Simulation summary

cubic LaAlO3(110)/InP(110) heterojunction
functional: r2SCAN+rVV10 with HSE06 band edges
valence band offset (LaAlO3 relative to InP): -2.44 eV
conduction band offset (LaAlO3 relative to InP): 1.05 eV

Hf5Sn4 in P63/mcm
functional: hybrid DFT (HSE06)
average DOS within approximately ±0.4 eV of the Fermi level: 0.401 states/eV per atom

Mg2AlNbO6 in Fm-3m
functional: DFT-PBEsol
computed Eg: 1.7 eV

Cs2KCoC6N6 in Fm-3m
functional: rSCAN
V/N: 24 Å³ per atom

Ba2SrHf2O7 in I4/mmm
functional: DFT (r2SCAN)
compression modulus: 135 GPa

Ti8ON4 in P-4m2
functional: phonons alone in r2SCAN, at 300 K
electron mean free path λ at room temperature (r2SCAN, with any SOC correction): 2.5 nm
phonon contribution to the electrical resistivity at room temperature: 85.75 μΩ cm

α-InCl
functional: revPBE
remark: it relaxed far from the starting structure
a-axis length: 13.662 Å
lab value: a = 12.368 Å (cubic)

FeNi3Rh2 in C2/m
functional: DFT (r2SCAN)
(ρλ)_max (worst transport axis): 14.7 ×10⁻¹⁶ Ω m²
current spin polarization: 27 %

BiSbBr6 in C2
functional: r2SCAN shifted to the HSE06 gap with spin–orbit coupling
RI (λ = 589 nm, ⊥ ab plane): 2.59
n (E ∥ a, λ = 589 nm): 2.69
nb(589 nm): 2.70

C11H12O3 in P21
functional: r2SCAN+rVV10 shifted to the HSE06 gap
long-wavelength limit of the optical refractive index n∞: 1.63
high-frequency dielectric constant: 2.67
refractive index at 589 nm: 1.65
birefringence Δn at long wavelengths: 0.081
optical birefringence at 589 nm: 0.089
constringence: 55

Ca6Se5S in C2/m, T/K = 300
functional: r2SCAN+rVV10
κL,a: 10 W m-1 K-1
b-axis lattice thermal conductivity: 9.7 W m-1 K-1
lattice thermal conductivity along the c axis: 10 W m-1 K-1

HoIrIn in P-62m, (10-10) surface, Ho-terminated, with Ir beneath
functional: DFT (r2SCAN)
work function: 3.3 eV

Pb7S3Se4 in Cm, neutral Pb_i center, relative to the pure elements, supercell of 42 atoms
functional: DFT-PBEsol
formation energy: 2.7 eV

MgYPdCu in F-43m
functional: OFR2
V/N: 18 Å³ per atom

SrPd3Se4 in Pm-3n
functional: DFT (r2SCAN)
G: 28.1 GPa
modulus of elasticity: 75.9 GPa
Poisson's ratio (μ): 0.35
volumetric mass density: 6.79 g/cm3
bulk modulus (K): 83.8 GPa
elastic anisotropy (universal index): 0.01

LaY3Mn4Si4 in P4mm
functional: DFT (r2SCAN)
V/N: 20 Å³ per atom

SrAl12O19 in P63mc
functional: DFT (r2SCAN)
average phonon frequency of the Sr atoms: 133 1/cm
average phonon frequency of the Al atoms: 443 1/cm
average phonon frequency of the O atoms: 527 1/cm

MgV4O8 in Pm
functional: r2SCAN+U
effective hole mass along a direction 4° from the a axis: 1.7 m0
b-axis hole mass mh,b: 2.0 m0
hole effective mass at 4 degrees from the direction perpendicular to the ab plane: 11 m0

MnGe in P4/mmm
functional: DFT (r2SCAN)
volumetric mass density: 6.95 g/cm3
cohesive energy of the solid: 3.58 eV/atom
N(EF): 0.555 per eV per atom

Sc(BH4)3 in Fm-3c
functional: DFT (r2SCAN)
asymmetry parameter η of the H EFG tensor: 0.22
H quadrupolar coupling magnitude: 0.119 MHz
maximum hydrogen nuclear quadrupole resonance (NQR) frequency: 0.096 MHz

Rh2PtIn in P4/mmm
functional: DFT (r2SCAN)
G: 80.4 GPa
modulus of elasticity: 215 GPa
Poisson's ratio (μ): 0.33
volumetric mass density: 13.9 g/cm3
bulk modulus (K): 216 GPa
elastic anisotropy (universal index): 1.0

WAu7 in I4/mmm
functional: PET-OMat-S (machine-learned potential)
remark: without LO-TO splitting
maximum zone-center phonon frequency (no LO-TO splitting): 144 1/cm

Y2In3Al3 in Pmmm
functional: DFT (r2SCAN)
E_form: -0.4 eV/atom

Sr2Bi2O7 in Imma, ε = -2.4% along [001], all other strain components zero
functional: hybrid DFT (HSE06)
min. optical phonon freq. at Γ (imag. as negative): 57.61 1/cm

ZrTiCo4 in F-43m
functional: DFT-PBEsol
volumetric mass density: 8.340 g/cm3
average nearest-neighbor distance: 2.492 Å
a-axis length: 6.683 Å
Co–neighbour distance averaged over the 6 closest atoms: 2.363 Å

ZrV4W in F-43m
functional: hybrid DFT (HSE06)
min. optical phonon freq. at Γ (imag. as negative): 155.5 1/cm

MgZrIr4Zn2 in P4/mmm, 193Ir Mössbauer spectrum
functional: DFT (r2SCAN)
Ir Mössbauer shift δ (w.r.t. Ir metal): -0.38 mm/s

Ti2Ni2Rh2GaAl in P-4m2
functional: DFT (r2SCAN)
perceptual lightness L*: 78
a* value: -6
b* (CIELAB color): 3
CIELAB chroma: 6

Ga2AsP(112) [zincblende (110)]/TlSbTe2(10-14) heterojunction
functional: r2SCAN+rVV10 with HSE06 band edges
valence band offset (Ga2AsP relative to TlSbTe2): -0.32 eV

LaBi6O4(PO4)4 in P-1
functional: DFT (r2SCAN)
Bi 6p electron count per atom (filled states): 1.3
occupied Bi 6p band center relative to the valence band maximum: -6.10 eV
P 3p electron count per atom (filled states): 1.0
occupied P 3p band center relative to the valence band maximum: -7.91 eV
O 2p electron count per atom (filled states): 4.9
occupied O 2p band center relative to the valence band maximum: -5.45 eV

YMgAg in P-62m, (10-10) surface, Y-terminated, with Ag beneath
functional: DFT (r2SCAN)
Δz of surface Y (positive away from the slab center): -0.21 Å

SrLaPt in Pmmn
functional: r2SCAN+rVV10
principal component of the electric field gradient at the strontium site: 3.67 ×10²¹ V/m²
asymmetry parameter η of the Sr EFG tensor: 0.39
Sr quadrupolar coupling magnitude: 27.0 MHz
maximum strontium nuclear quadrupole resonance (NQR) frequency: 4.45 MHz
principal component of the electric field gradient at the lanthanum site: -3.18 ×10²¹ V/m²
asymmetry parameter η of the La EFG tensor: 0.71